Calculations on diamond (C) (at 20 GPa) with HSE06@PBE yield a calculated band gap of 5.40 eV. Experimentally, C (diamond, Fd-3m) at ambient pressure has a band gap of 5.47 eV (300 K). Calculations on MgSnAsP (Pna2_1) with HSE06 yield a calculated band gap of 1.80 eV. Calculations on SnPbTe2 (P4/mmm) with PBE (remark: doubtful: so small a gap may close between the k-points) yield a calculated band gap of 0.09 eV. With r2SCAN+SOC, we obtain for ThCN (C2/m) (-1% biaxial strain in the (100) plane) a calculated band gap of 1.36 eV.